We ran r2SCAN on TlAgO<sub>2</sub> (R-3m) and found that its plasma energy ħω_p is 1.20 eV, its root mean square (RMS) electron velocity on the Fermi surface is 2.41 ×10⁵ m/s, its electrical resistivity times electron MFP is 133 ×10⁻¹⁶ Ω m², its minimum plasma frequency is 1.19 eV, its largest principal plasma frequency is 1.20 eV and its best-axis ρλ is 127 ×10⁻¹⁶ Ω m². We ran r2SCAN on SrCa3Rh (Pm) and found that its plasma energy ħω_p is 2.24 eV, its root mean square (RMS) electron velocity on the Fermi surface is 3.42 ×10⁵ m/s, its electrical resistivity times electron MFP is 37.4 ×10⁻¹⁶ Ω m², its minimum plasma frequency is 1.97 eV, its largest principal plasma frequency is 2.50 eV and its best-axis ρλ is 32.8 ×10⁻¹⁶ Ω m².